DFT results

Crystal & Symmetry & System & experimental value & Theory & Remark & Result \\
\hline
Ti₃PdPtIn₃ & P-6 & - & - & r2SCAN & - & plasma frequency 2.91 eV; rms Fermi velocity 3.92 ×10⁵ m/s; resistivity times mean free path 24.8 ×10⁻¹⁶ Ω m²; lowest plasma frequency 1.87 eV; highest plasma frequency 4.30 eV; resistivity times mean free path along best axis 12.3 ×10⁻¹⁶ Ω m² \\
cubic YMg (100) grown on tetragonal Sr₃Ti₂O₇ (001) & - & - & - & r2SCAN+rVV10 & this method failed a lab check: work of separation & work of separation 2.22 J/m² \\
V₃C & Cmcm & - & - & r2SCAN & - & energy of formation -0.40 eV per atom \\
NaBa₄B₃N₆ & Im-3m & - & - & r2SCAN & - & mean longitudinal polar phonon 44 meV \\
Tl₂Mn₃Te₆(131) surface & C2/m & - & - & r2SCAN & - & work function 4.91 eV \\
PbAs₂O₆ & P-31m & Hᵢ defect & - & DD-RSH-CAM & - & transition level above valence band (+1/-1) 3.82 eV; transition level below conduction band (+1/-1) 1.14 eV \\
V₃O₇ & Pmmn & T = 300 K & - & r2SCAN+U+rVV10 & - & frequency below which heat is carried in 100 nm grains (50%) 94 cm-1; frequency below which heat is carried in 100 nm grains (90%) 404 cm-1 \\
ScAu4 & I4/m & - & - & r2SCAN & - & electron phonon coupling lambda 0.21; three lowest branches share of lambda 31 %; superconducting temperature 0.00 K; superconducting temperature anisotropic 0.00 K; Sommerfeld coefficient with phonon enhancement 4.2 mJ/(K² mol of formula units); states of both spins at Fermi level 0.29 per eV per atom \\
Sc₂Pt₂In₃Al & Cm & - & - & r2SCAN & - & unscreened plasma energy of free electrons 3.76 eV; least unscreened plasma energy over polarisations 3.16 eV; lowest plasmon 13.11 eV; plasmonic quality −ε1/ε2 at 633 nm 0.06; sunlight absorbed by an opaque piece 44 %; daylight through a 10 nm film 25 % \\
K2SrP4O12 & I-4 & K on Sr's site & - & DD-RSH-CAM & further charges may be stable & transition level above valence band (0/-1) 2.81 eV; transition level below conduction band (0/-1) 7.90 eV \\
α-Al (110) grown on cubic GaAs (111)A, coincidence cell 4 & - & - & - & r2SCAN+rVV10 & this method failed a lab check: work of separation & work of separation 1.34 J/m² \\
Y₂CuGaGe₂ & Pmm2 & - & - & r2SCAN & - & absorption of a small sphere in water (400 to 700 nm) 15 μm²/μm³; absorption of a small sphere in water (700 to 1350 nm) 4.9 μm²/μm³ \\
Ba₂CuZn & Amm2 & - & - & MACE-MPA-0 (machine-learned potential) & - & volume 34.4 Å³ per atom \\
Zr₀.₉Hf₀.₁S₃ & P2₁/m & disordered solid solution & - & r2SCAN+rVV10 & - & volume 20.9 Å³ per atom \\
HfFeB₄ & Cmmm & Ga_B defect (site 2 of 3), 1 of 16 replaced & - & HSE06 & - & density of states within about 0.4 eV of the Fermi level 0.234 states/eV per atom \\
orthorhombic ZnGeN₂ & Pna2₁ & - & band gap 3.3 eV (orthorhombic, direct) & HSE06 & - & theoretical band gap 3.25 eV \\
Sc₃GaO & Pm-3m & spin-orbit: if heavy & - & r2SCAN with the coupling to phonons & - & Sommerfeld coefficient γ in r2SCAN, with any correction for spin-orbit coupling 9.60 mJ/(mol K²) \\
C₁₂H₁₀BiCl₃N₂ & P-1 & - & - & r2SCAN+rVV10 & - & mean Bader charge (N) -1.36 e; mean Bader charge (H) 0.09 e; mean Bader charge (C) 0.16 e; mean Bader charge (Bi) 1.76 e; mean Bader charge (Cl) -0.65 e \\
Ba2ZnAs2 & Cmc21 & at 600 K & - & r2SCAN+rVV10 & - & lattice thermal conductivity 0.84 W/(m K); isotopically pure lattice thermal conductivity 0.84 W/(m K); lattice thermal conductivity in 100 nm grains 0.72 W/(m K); lattice thermal diffusivity 0.65 mm²/s; isochoric heat capacity 1.30 MJ/(m³ K); heat capacity weighted anharmonic linewidth percent of frequency 4.2 \\
low-temperature tetragonal Pr₂NiO₄ & - & - & - & HSE06 & 4f levels left out & theoretical band gap 3.31 eV \\
SiTe₂ & P2₁/c & - & - & HSE06 + spin-orbit coupling & - & undoped conductivity over relaxation time (best conducting, 600 K) 6e-05 ×10¹⁸ per Ω m s; undoped conductivity over relaxation time (best conducting, 900 K) 0.0052 ×10¹⁸ per Ω m s; undoped conductivity over relaxation time (second, 600 K) 4.4e-05 ×10¹⁸ per Ω m s; undoped conductivity over relaxation time (second, 900 K) 0.0035 ×10¹⁸ per Ω m s; undoped conductivity over relaxation time (third, 600 K) 3.8e-05 ×10¹⁸ per Ω m s; undoped conductivity over relaxation time (third, 900 K) 0.0034 ×10¹⁸ per Ω m s \\
Pt (111)/C (0001) (graphite type) interface & - & - & Pt on C (graphite): work of adhesion 1.83 J/m² (2073 K, liquid metal, contact angle) & r2SCAN+rVV10 & this method failed its lab check & work of separation 0.58 J/m²; work of adhesion (at most twice the metal's surface energy) 0.58 J/m²; contact angle 137 degrees \\
MoO₂F & Imma & - & - & r2SCAN & - & theoretical band gap 0.00 eV \\
β-SrNH & - & S_N defect, under the most favorable growth conditions for the defect & - & r2SCAN with HSE06 band edges & further charges may be stable & formation energy with Fermi level at valence band top (charge -1) 4.42 eV \\
Ti₂Ag & I4/mmm & -1.5% strain applied along the [001] axis & - & HSE06 & without LO-TO splitting & top optical phonon 314 cm⁻¹ \\
amorphous Si40Ge28Se19Te13 & - & - & - & r2SCAN & a learned potential made the glass & static dielectric constant 14.581 \\
Ti₄SnSbN₂ & P-6m2 & - & - & r2SCAN & - & states at Fermi level with spin-orbit coupling 0.63 per eV per atom \\
C₇H₇NO₂ & P2₁ & - & - & r2SCAN+rVV10 & - & energy above hull 169 meV/atom; cohesive energy 5.05 eV/atom; density 1.54 g/cm³ \\
ZnInGa₆ & P4/mmm & - & - & r2SCAN & - & states at the Fermi level per eV per atom of its element (Zn 3d) 0.011; states at the Fermi level per eV per atom of its element (In 5s) 0.13; states at the Fermi level per eV per atom of its element (In 5p) 0.22; states at the Fermi level per eV per atom of its element (Ga 4s) 0.12; states at the Fermi level per eV per atom of its element (Ga 4p) 0.25 \\
Cs₂YbIBrCl₂ & I4mm & - & - & r2SCAN+rVV10 & - & field gradient Vzz (Br) 4.21 ×10²¹ V/m²; field gradient's asymmetry (Br) 0.00; quadrupole coupling size (Br) 31.5 MHz; highest NQR line (Br) 15.7 MHz; field gradient Vzz (Cl) 3.56 ×10²¹ V/m²; field gradient's asymmetry (Cl) 0.25 \\
Zr₃Ti₃Sn₂Si & P-62m & - & - & PBEsol & without LO-TO splitting & top optical phonon 432 cm⁻¹ \\
NiSiO₃ & C2/c & - & - & r2SCAN+U and HSE06 & - & highest polar longitudinal frequency 1136 cm-1 \\